Calculated properties

- NaCl-type lanthanum monosulfide: LDA polycrystalline Poisson's ratio ν (Hill average) 0.299, longitudinal sound velocity vl (polycrystalline) 5.129 km/s, isotropic aggregate VS 2.748 km/s, θD from elastic constants 316.7 K; vs experimental value: Debye temperature = 276 K (NaCl type, calorimetric, from specific heat at helium temperatures)
- Ca5V3O13 (space group P63/m): r2SCAN effective mass of electrons 12.00 mₑ
- Bi16 Te3 (space group #166): r2SCAN+rVV10 bulk elastic modulus 36 GPa
- Al1 Ir3 Rh3 Ti1 (space group #69): HSE06 ΔHf -0.69 eV per atom
- P1 Pt1 Sr1 (space group #187): SevenNet-0 (machine-learned potential) volume 22.4 Å³/atom
- Ba3CoTa2O9 (space group P-3m1): r2SCAN+U electron density-of-states effective mass 1.0 mₑ, Nc at 300 K 2.6e+19 cm⁻³, ΔE to next CB (same spin) 0.64 eV, effective mass of holes 6.3 mₑ, mh* (DOS) 6.4 mₑ, hole effective density of states (Nv) at 300 K 4e+20 cm⁻³
- C2 Zr3 (space group #12), on the lattice of Ti3C2: optB86b-vdW N(E) within ~0.2 eV of EF 0.460 states/eV per atom
- BaScSiF (space group P4/nmm), +1.5% biaxial strain in the (100) plane: PBEsol energy relative to the unstrained structure 2.823 meV atom⁻¹, average in-plane stress (tensile positive) 1.220 GPa